[DFT-PBEsol] monoclinic Hf₈W₂Mo₃Re₁₀Zn in C2/m: unit cell volume = 817.4 Å³, number of atoms in the cell = 48
[DFT (r2SCAN)] orthorhombic Y₂FeCo₂ in Cmce: unit cell volume (Z = 4) = 362.0 Å³
[MEAM (force field)] hcp Fe: unit cell volume = 22.79 Å³, number of atoms in the cell = 2
[PET-OMat-S (machine-learned potential)] trigonal InCuSnBi in P3m1: unit cell volume = 103.9 Å³, number of atoms in the cell = 4
[r2SCAN+U+rVV10] tetragonal TlMnBr₂F in P4/mmm: unit cell volume (Z = 1) = 120.2 Å³, volume per atom = 24.05 Å³
[DFT (r2SCAN)] monoclinic Sn₇Ge₆PbSi₂ in Pm: unit cell volume (16 atoms) = 458.6 Å³, volume per atom = 28.66 Å³
[DFT-PBE] orthorhombic Pb₂SnTiO₆ in Imm2: unit cell volume (20 atoms) = 272.4 Å³
[r2SCAN+rVV10] tetragonal KNbCl₆ in I4̄: unit cell volume = 457.8 Å³, number of atoms in the cell = 16
[DFT (r2SCAN)] monoclinic Nb₂Se₃ in P2₁/m: unit cell volume = 206.5 Å³, number of atoms in the cell = 10
[DFT-PBEsol] CaLa2SiO6 in R-3: unit cell volume (hexagonal axes) = 366.2 Å³, number of atoms in the cell = 30
[DFT (r2SCAN)] orthorhombic SnP₄O₁₁ in Cmce: unit cell volume (Z = 8) = 1988 Å³, volume per atom = 15.53 Å³
[DFT (r2SCAN)] cubic CaMgRhH₆ in F4̄3m: unit cell volume (36 atoms) = 327.2 Å³, volume per atom = 9.090 Å³
[DFT (r2SCAN)] triclinic Li₃ScNi₂ in P1̄: unit cell volume = 812.2 Å³, number of atoms in the cell = 48
[MS1] monoclinic ordered In₀.₅Al₀.₅BN₂ in Pm: unit cell volume = 72.58 Å³, number of atoms in the cell = 8
[DFT (r2SCAN)] SmMgNi4 in F-43m: unit cell volume = 340.6 Å³, number of atoms in the cell = 24
[optB86b-vdW] orthorhombic LaTe₃ in Cmcm: unit cell volume (16 atoms) = 512.5 Å³
[DFT (r2SCAN)] Ba5YO6 in C2/m: unit cell volume (Z = 2) = 469.7 Å³
[r2SCAN+D4] CuCdSeI in P-3m1: unit cell volume = 223.0 Å³, number of formula units Z = 2, volume per atom = 27.87 Å³
[DFT-PBE] Bi2AlS2Cl5 in P-1: unit cell volume = 686.0 Å³, number of formula units Z = 2
[DFT-PBEsol] trigonal ordered Ba₀.₅Ca₀.₅ZnGe in P3̄m1: unit cell volume (6 atoms) = 141.0 Å³
[DFT (r2SCAN)] trigonal CrRu₂MoN₄ in P3̄m1: unit cell volume (Z = 1) = 76.76 Å³
[r2SCAN+rVV10] WMoTeSe3 in Pmn21: unit cell volume = 263.4 Å³, number of formula units Z = 2
[DFT-PBE] monoclinic RbAgBi₂O₄ in C2: unit cell volume (16 atoms) = 406.1 Å³
[hybrid DFT (HSE06)] monoclinic LiY₂TaO₆ in P2₁/c: unit cell volume (20 atoms) = 239.6 Å³
[r2SCANh] orthorhombic TlCdCl₃ in Pnma: unit cell volume = 533.4 Å³, number of atoms in the cell = 20, volume per atom = 26.67 Å³
[hybrid DFT (HSE06)] cubic Mn₂FeGe in F4̄3m (remark: doubtful): unit cell volume (Z = 4) = 241.4 Å³
[MACE-MPA-0 (machine-learned potential)] Ga5AlN6 in P3m1: unit cell volume (12 atoms) = 138.2 Å³, volume per atom = 11.52 Å³
[DFT (r2SCAN)] inverse perovskite Sr₃SnO: unit cell volume = 136.3 Å³, number of atoms in the cell = 5
[PBE+D3(BJ)] SnMgO2 in P21/m: unit cell volume = 128.0 Å³, number of formula units Z = 2
[rSCAN] cubic Mo₆SbAs in Pm3̄: unit cell volume = 126.2 Å³, number of formula units Z = 1
[RPBE] Li2SO4·H2O in P21: unit cell volume = 231.2 Å³, number of atoms in the cell = 20, volume per atom = 11.56 Å³
[MACE-MPA-0 (machine-learned potential)] tetragonal Sr₂HfPbO₆ in P4/mmm: unit cell volume = 148.9 Å³, number of atoms in the cell = 10